Compound; Space group; Functional; Unit cell volume [Å³]; Number of formula units Z
ZrMo3B2C2; Amm2; DFT-r2SCAN; 176.0; 2